Simulation summary

- In2AlN2 in P1, no. 1: r2SCAN ΔH_f -0.64 eV/atom
- AlMo4N5 in Pm, no. 6: r2SCAN ΔH_f -0.69 eV/atom
- Ag3AsO4 in P-43n, holes: r²SCAN + SOC (remark: The undoped crystal's own electrons and holes change the coefficient by 10 μV/K or more up to 10²⁰ per cm³ at 300 K, up to 10²⁰ at 600 K and up to 10²¹ at 900 K, and the second set's often at heavier doping and lower temperature too. Those values, of which some even have their sign reversed, hang on the gap, and on giving electrons and holes the same relaxation time. r2SCAN usually makes a gap too narrow. HSE06 gives these bands a gap of 1.23 eV) thermoelectric power (TEP) at 600 K with doping of 1e+18 per cubic centimetre -81 μV K⁻¹, thermoelectric power (TEP) at 600 K with doping of 1e+19 per cubic centimetre -68 μV K⁻¹, thermoelectric power (TEP) at 600 K with doping of 1e+20 per cubic centimetre 91 μV K⁻¹, thermoelectric power (TEP) at 600 K with doping of 1e+21 per cubic centimetre 161 μV K⁻¹
- Fe4CoSe8 in C2/m, no. 12: PBEsol total magnetic moment per atom 0.18 μB/atom
- KLiInAs2 in C2/m, no. 12: r²SCAN+rVV10 shifted to the HSE06 gap theoretical optical absorption onset relative to E_g 0.08 eV, energy at which direct absorption first reaches 10 per micrometre 1.62 eV, absorption coefficient at 589 nm from direct transitions 14 per μm, limiting efficiency of a 0.5-micrometre-thick solar cell based on the direct absorption spectrum 18.5 %
- Ag2CuSnSe3S in Cm, no. 8: r²SCAN+rVV10 electric field gradient V_zz at Ag -4.93 ×10²¹ V/m², Ag quadrupolar asymmetry parameter η_Q 0.63, electric field gradient V_zz at Cu 1.47 ×10²¹ V/m², Cu quadrupolar asymmetry parameter η_Q 0.78, magnitude of C_Q(Cu) 7.80 MHz, highest ν_NQR(Cu) 4.27 MHz
- ordered Ba2Sn0.5Si0.5O4 in Pm, no. 6: HSE06 crystal density 5.206 g cm⁻³, average nearest-neighbor distance ⟨d_NN⟩ 2.030 Å, unit cell dimension a 6.011 Å, b-axis length 6.178 Å, unit-cell edge length c 7.524 Å, lattice parameter β (conventional cell) 109.8 degrees
- Ti2Fe in I4/mmm: r2SCAN minimum Ti–Fe interatomic distance 2.57 Å